crystal & symmetry & method & result \\
\hline
C2 Ta1 W1 & R-3m & r²SCAN & volume of the unit cell (hexagonal axes, 12 atoms) 128.8 Å³; volume per atom 10.73 Å³ \\
B-tantalum pentoxide & C2/c & HSE & volume of the unit cell (Z = 4) 336.4 Å³ \\
Ge1 Mg2 N4 Si1 & I-4 & r²SCAN & volume of the unit cell 177.8 Å³; number of formula units Z 2 \\
Li1 Si2 Ti2 & P4/mbm & r²SCAN & volume of the unit cell 149.7 Å³; number of atoms in the cell 10; volume per atom 14.97 Å³ \\
KScGe2O6 & C2/c & r²SCAN & volume of the unit cell 527.2 Å³; number of formula units Z 4 \\
Ca1 Ga3 Li1 & R-3m & r²SCAN & volume of the unit cell (hexagonal axes, Z = 6) 556.5 Å³ \\
Cd1 O6 Sn2 Zn1 & Cm & MACE-MPA-0 (machine-learned potential) & volume of the unit cell 271.6 Å³; number of formula units Z 2 \\
Ce1 N2 & C2/c & r²SCAN & volume of the unit cell 161.2 Å³; number of formula units Z 4; volume per atom 13.43 Å³ \\
Bi4 S3 Te3 & C2/m & PBE+D3(BJ) & volume of the unit cell (20 atoms) 606.8 Å³ \\
Gd2S3-type scandium oxide & - & vdW-DF2 & volume of the unit cell 222.5 Å³; number of formula units Z 4; volume per atom 11.13 Å³ \\
In1 N2 Sc1 & I4$_{1}$/amd & GGA-PBEsol & volume of the unit cell (16 atoms) 190.8 Å³ \\
HfSe$_{2}$ (hafnium diselenide) & P6$_{3}$/mmc & PBE+D3(BJ) & volume of the unit cell 145.6 Å³; number of atoms in the cell 6 \\
Bi1 Cd1 Sn1 & C2/m & r²SCAN & volume of the unit cell (12 atoms) 425.9 Å³; volume per atom 35.49 Å³ \\
Tl4Cu3F10 & I4/mmm & r2SCAN+U & volume of the unit cell 513.7 Å³; number of formula units Z 2 \\
Mo1 Re1 S2 Se2 & P3m1 & PBE+D3(BJ) & volume of the unit cell 108.4 Å³; number of atoms in the cell 6 \\
DyIr2Si2 & I4/mmm & r²SCAN & volume of the unit cell (Z = 2) 163.3 Å³ \\